| Compound | Symmetry | Case | Functional | S (300 K, doping 1e+18 cm⁻³) [μV/K] | S (300 K, doping 1e+19 cm⁻³) [μV/K] | S (300 K, doping 1e+20 cm⁻³) [μV/K] | S (300 K, doping 1e+21 cm⁻³) [μV/K] |
|---|---|---|---|---|---|---|---|
| TeSeO | P21/m | holes | r2SCAN + SOC | 521 | 326 | 153 | 53 |